Computed values

With DFT-r2SCAN, we obtain for HfCoSi (Pnma, orthorhombic) (remark: metallic, and in good metals electrons carry most of the heat) a B/G of 1.71, a longitudinal elastic wave velocity (vl) of 5.61 km/s, a S-wave velocity VS of 3.21 km/s, an average sound speed v_avg of 3.57 km/s, a Debye temperature θD of 437 K and a minimum phonon thermal conductivity of 1.1 W m⁻¹ K⁻¹.

Calculations on Pt6ZnSb (Fm-3m) with DFT-r2SCAN (remark: metallic, and in good metals electrons carry most of the heat) yield a B/G of 3.74, a longitudinal elastic wave velocity (vl) of 4.11 km/s, a S-wave velocity VS of 1.83 km/s, an average sound speed v_avg of 2.06 km/s, a Debye temperature θD of 245 K and a minimum phonon thermal conductivity of 0.69 W m⁻¹ K⁻¹.

Calculations on NbSeCl₃ (P2/c, monoclinic) with r2SCAN+rVV10 yield a B/G of 2.29, a longitudinal elastic wave velocity (vl) of 2.76 km/s, a S-wave velocity VS of 1.45 km/s, an average sound speed v_avg of 1.62 km/s, a Debye temperature θD of 166 K and a minimum phonon thermal conductivity of 0.37 W m⁻¹ K⁻¹.

With DFT-r2SCAN, we obtain for Ta4GeC2 (Cmcm) (remark: metallic, and in good metals electrons carry most of the heat) a B/G of 2.43, a longitudinal elastic wave velocity (vl) of 5.28 km/s, a S-wave velocity VS of 2.72 km/s, an average sound speed v_avg of 3.05 km/s, a Debye temperature θD of 379 K and a minimum phonon thermal conductivity of 1.0 W m⁻¹ K⁻¹.